According to PBEsol, O3 Pb1 Sr2 (Immm, orthorhombic) has a unit cell volume (Z = 2) of 207.1 Å³.
At the r²SCAN+U+rVV10 level, Na3Tl3MnI8 (R-3m) shows a cell volume (hexagonal axes) of 1735 Å³, a number of atoms in the cell of 45 and a volume per atom of 38.55 Å³.
According to MS1, Si3GeN4O2 (P1) has a unit cell volume (10 atoms) of 124.0 Å³ and a volume per atom of 12.40 Å³.
At the PBEsol level, La2 Ni1 Sn4 (Amm2, orthorhombic) shows a unit cell volume of 353.8 Å³, a number of formula units Z of 2 and a volume per atom of 25.27 Å³.
At the r2SCAN level, Hf1 O8 W2 (Pma2, orthorhombic) shows a unit-cell volume (Z = 4) of 584.8 Å³ and a volume per atom of 13.29 Å³.
According to r²SCAN+rVV10, Al1 Cd1 Sb1 Se1 (R3m, rhombohedral) has a conventional cell volume (hexagonal axes) of 343.6 Å³, a number of atoms in the cell of 12 and a volume per atom of 28.63 Å³.
At the r2SCAN level, Sr4TaP (P-3m1) shows a unit cell volume (78 atoms) of 3437 Å³ and a volume per atom of 44.06 Å³.
According to PBEsol, Bi1 Ca2 F1 (P4/nmm, tetragonal) has a unit cell volume of 189.2 Å³ and a number of atoms in the cell of 8.
At the PBEsol level, As1 In4 P2 Sb1 (R3m, rhombohedral) shows a volume of the conventional unit cell (hexagonal axes) of 678.6 Å³, a number of atoms in the cell of 24 and a volume per atom of 28.27 Å³.
According to r2SCAN, Ba3 Ga2 O8 Sn1 (P-3m1, trigonal) has a unit cell volume of 216.2 Å³ and a number of atoms in the cell of 14.
According to r2SCAN, Cd1 Cs1 Se3 Y1 (R3m, rhombohedral) has a unit-cell volume (hexagonal axes) of 565.7 Å³, a number of atoms in the cell of 18 and a volume per atom of 31.43 Å³.
At the HSE06 level, InS (I4/mcm) shows a cell volume V of 414.9 Å³ and a number of atoms in the cell of 16.
At the OFR2 level, Al1 As1 Ga1 Sb1 (R3m, rhombohedral) shows a volume of the conventional unit cell (hexagonal axes) of 308.5 Å³, a number of formula units Z of 3 and a volume per atom of 25.71 Å³.
According to r²SCAN+rVV10, As3 B5 S3 (Cc, monoclinic) has a unit cell volume of 610.7 Å³ and a number of formula units Z of 4.
At the r2SCAN level, Dy2 Mg1 Si2 (P4/mbm, tetragonal) shows a unit cell volume of 215.3 Å³ and a number of atoms in the cell of 10.
According to MACE-MPA-0 (machine-learned potential), Co1 Ga1 Ru1 Ta1 (P-43m, cubic) has a cell volume V (16 atoms) of 224.2 Å³ and a volume per atom of 14.01 Å³.